First-principles data

Calculations on TlHS in P21/m with DFT-HSE06 yield a cell volume of 141.3 Å³, a number of formula units Z of 2 and a volume per atom of 23.55 Å³. With PET-OMat-S (machine-learned potential), we obtain for rhombohedral InBiO₃ in R3̄ a cell volume (hexagonal axes) of 449.0 Å³ and a number of atoms in the cell of 30. With DFT-r2SCAN, we obtain for orthorhombic Nd₃GaO₆ in Cmc2₁ a cell volume (Z = 4) of 597.6 Å³. Calculations on monoclinic BaSr₅Ni₂O₈ in C2 with PET-OMat-S (machine-learned potential) yield a cell volume of 529.5 Å³, a number of formula units Z of 2 and a volume per atom of 16.55 Å³. Calculations on orthorhombic CuTiO₂ in Pmma with r²SCAN+U yield a cell volume of 928.8 Å³, a number of formula units Z of 20 and a volume per atom of 11.61 Å³. Calculations on Hf2N2Te in P63/mmc with DFT-HSE06 yield a cell volume (10 atoms) of 162.5 Å³. With DFT-r2SCAN, we obtain for cubic NiAlAs in F4̄3m a cell volume (12 atoms) of 177.2 Å³ and a volume per atom of 14.77 Å³. Calculations on orthorhombic ScMnGa₄ in Pmma with DFT-r2SCAN yield a cell volume (12 atoms) of 194.6 Å³ and a volume per atom of 16.22 Å³. With DFT-PBE, we obtain for LuAu4Al4 in P4/mmm a cell volume (9 atoms) of 165.1 Å³ and a volume per atom of 18.34 Å³. With DFT-r2SCAN, we obtain for hexagonal AuGaO₂ in P6₃/mmc a cell volume of 96.16 Å³ and a number of formula units Z of 2. Calculations on LiCaCd(BF4)F4 in I-4m2 with DFT-r2SCAN yield a cell volume (24 atoms) of 313.2 Å³. With TM, we obtain for hexagonal Nb₆CuP₂ in P6̄2m a cell volume of 142.0 Å³ and a number of atoms in the cell of 9.